- monoclinic FrMn(SeO₄)₂ in C2/m, monoclinic: r2SCAN+U computed direct band gap 1.31 eV, computed Eg (with SOC) 1.31 eV
- tetragonal LaPb in I4₁/amd, tetragonal: rMS-RPBEl computed energy band gap 0.00 eV
- Cu2OsCl6 in R-3: HSE computed Eg (monolayer) 1.26 eV
- tetragonal Cu₂RhGa in P4/mmm, tetragonal: r²SCAN volume 12.7 Å^3/atom
- trigonal Hg₃ZnS₂Se₂ in P3m1, trigonal: MACE-MPA-0 (machine-learned potential) G_VRH 12.86 GPa, Young's modulus (Voigt–Reuss–Hill average) 35.13 GPa, c11 57.03 GPa, c12 36.45 GPa, c13 31.15 GPa, c33 85.69 GPa
- BaLaCuS3 in Pnma: r²SCAN shear modulus G 35 GPa, Young's modulus 89 GPa
- cubic Hf₂MoNi in Fm3̄m, cubic: r²SCAN N(EF) with SOC 0.48 per eV per atom
- tetragonal MnPd in P4/mmm, tetragonal, +2% equibiaxial strain in (001): PBEsol+SOC (remark: not the ground state) computed energy band gap 0.00 eV